Calculated properties

With AM05, we obtain for LaCuO2 (lanthanum copper oxide) [No. 194] a volume of the unit cell (Z = 2) of 144.1 Å³ and a volume per atom of 18.02 Å³.
Calculations on CoRhSe4 (cobalt rhodium selenide) [No. 10] with r²SCAN+rVV10 yield a unit cell volume (6 atoms) of 111.1 Å³.
With MACE-MPA-0 (machine-learned potential), we obtain for Co3Cu [Imm2] a unit cell volume (8 atoms) of 89.17 Å³.
Calculations on OSSn [No. 74] with GGA-PBEsol yield a cell volume (24 atoms) of 443.1 Å³.
Calculations on Na2LiAg3C6 (sodium lithium silver carbide) [No. 155] with r²SCAN yield a cell volume (hexagonal axes, Z = 3) of 706.4 Å³ and a volume per atom of 19.62 Å³.
With r²SCAN, we obtain for the Th-Os-In-Pb compound Th2OsInPb [No. 11] a unit cell volume (10 atoms) of 276.9 Å³ and a volume per atom of 27.69 Å³.
With LDA, we obtain for CsRb2TaO8 (cesium rubidium tantalum oxide) [No. 121] a unit cell volume of 387.3 Å³ and a number of formula units Z of 2.
With r²SCANh, we obtain for O4SiZn2-II a volume of the conventional unit cell of 315.0 Å³, a number of formula units Z of 4 and a volume per atom of 11.25 Å³.
With AM05, we obtain for Hf2Pt3Si4 (hafnium platinum silicide) [No. 164] a conventional cell volume (Z = 1) of 159.8 Å³.
With r²SCAN+rVV10, we obtain for SnSe2 (tin selenide) [No. 205] a volume of the unit cell (Z = 4) of 348.5 Å³.
With HSE, we obtain for ClHK2O [No. 11] a conventional cell volume (10 atoms) of 216.5 Å³ and a volume per atom of 21.65 Å³.
With PBEsol+D3, we obtain for Se2TeZn3 [No. 156] a conventional cell volume (12 atoms) of 290.1 Å³.
Calculations on the Co-Pt compound CoPt7 [No. 225] with r²SCAN yield a unit cell volume of 477.7 Å³, a number of formula units Z of 4 and a volume per atom of 14.93 Å³.
With r²SCAN, we obtain for SrWF6 [R-3m] a unit-cell volume (hexagonal axes) of 326.3 Å³ and a number of formula units Z of 3.
Calculations on the Ca-Zn-Al compound Ca2Zn3Al [No. 194] with HSE yield a unit cell volume of 248.3 Å³ and a number of formula units Z of 2.
Calculations on Zr2CrAl3 [P63/mmc] with r²SCAN yield a unit cell volume of 212.5 Å³, a number of formula units Z of 2 and a volume per atom of 17.71 Å³.